Simulation summary

When Mn2BeSi3 [Amm2] is calculated with r²SCAN, the ΔE_f is -0.27 eV/atom.
We ran r2SCAN with HSE06 band edges on LuY3O6 [C2] (remark: only lower bounds) and found that its p-type limit of E_F − E_V is 0.63 eV and its n-type pinning energy below the conduction band minimum is -0.03 eV.
We ran r²SCAN on V4CrAl3 [Pmmm] and found that its mean Bader effective charge Q_B of V is 0.25 e, its mean Bader effective charge Q_B of Cr is -0.40 e and its mean Bader effective charge Q_B of Al is -0.20 e.
When rhombohedral Ti5Si [R32, #155] is calculated with r2SCAN+rVV10, the DOS within ~0.2 eV of E_F is 0.796 states/eV per atom.
We ran r2SCAN+rVV10 on C12H24MnN10O10 [P-1] and found that its conduction-band effective mass 14° off the bc-plane normal is 8.6 m0 and its conduction-band effective mass at 14° to the b direction is 32 m0.
When tetragonal BaNi2Sb2 [I4/mmm, #139] is calculated with r²SCAN, the L* is 68, the CIELAB a* is 5, the CIELAB b* is 11 and the C* is 12.
We ran r²SCAN on monoclinic CsGdMo2O8 [P2/c, #13] (at 600 K) and found that its lattice contribution to the thermal conductivity is 0.82 W m⁻¹ K⁻¹, its isotopically pure κ_ph is 0.83 W m⁻¹ K⁻¹, its lattice thermal conductivity κ_L for 100 nm grains is 0.81 W m⁻¹ K⁻¹, its lattice thermal diffusivity α_L is 0.36 mm²/s, its heat capacity at constant volume (C_v) is 2.30 MJ/(m³ K) and its anharmonic linewidth/frequency (heat-capacity-weighted, %) is 7.7.
When monoclinic SnGe5SeTe5 [Cm, #8] is calculated with r²SCAN (remark: doubtful), the effective mass of electrons is 0.18 m0.
When zinc-blende BeSe [F-43m] (at 300 K) is calculated with r²SCAN, the Λ_median of heat-carrying phonons is 120 nm, the median group velocity of heat-carrying phonons is 3.1 km s⁻¹ and the median heat-carrier lifetime is 37 ps.
We ran r²SCAN on monoclinic CsV(PO4)2 [C2/m, #12] and found that its V/N is 15.4 Å³ per atom.
When orthorhombic MnFe6Al5 [Cmmm, #65] is calculated with r²SCAN, the rigidity modulus is 58.5 GPa, the tensile modulus is 147 GPa, the Poisson's ratio is 0.25, the volumetric mass density is 5.77 g/cm³, the modulus of hydrostatic compression is 89.6 GPa and the universal anisotropy index A^U is 6.6.
We ran r2SCAN+rVV10 on a TiO2(110) [P42/mnm]/AlN(10-10) [P63mc] junction and found that its work of separation per unit area is 2.07 J/m2, its smallest cross-interface atomic separation is 1.75 angstrom and its interfacial dipole is 0.57 eV.
When K2SrThTe4 [P2/m] is calculated with r2SCAN+rVV10, the occupied Te 5s band center relative to the valence band maximum is -9.72 eV, the Te 5p PDOS per atom integrated over occupied states is 4.9 and the occupied Te 5p band center relative to the valence band maximum is -1.29 eV.
We ran r²SCAN on tetragonal SrAl2 [P4/nmm, #129] and found that its mean imaginary dielectric constant ε₂ due to interband transitions at wavelengths of 800 to 2500 nm is 18.
We ran r2SCAN with HSE06 band edges on a V_F center in trigonal YF3 [P-3c1, #165] (site 12g at 0.07 0.37 0.92, in the growth that favours it most) (remark: further charges may be stable) and found that its defect formation energy at the valence band maximum (q = +1) is -6.99 eV, its defect formation energy at the valence band maximum (q = 0) is 0.81 eV and its defect formation energy at the valence band maximum (q = -1) is 8.77 eV.
We ran r2SCAN+rVV10 on rhombohedral Tl3Sc3HfSe8 [R-3m, #166] and found that its Tl-site V_zz is -8.71 ×10²¹ V/m², its asymmetry parameter of the electric field gradient at Tl is 0.05, its Sc-site V_zz is -0.41 ×10²¹ V/m², its asymmetry parameter of the electric field gradient at Sc is 0.52, its modulus of the scandium nuclear quadrupole coupling e²Qq/h is 2.19 MHz and its highest Sc NQR frequency is 0.456 MHz.